Computed values

tetragonal CuGeO2 in P4/nmm by rev-vdW-DF2 → unit cell volume (8 atoms) 107.3 Å³
hexagonal Cs2O12TeW3 in P63 by r2SCAN meta-GGA → unit-cell volume (36 atoms) 585.4 Å³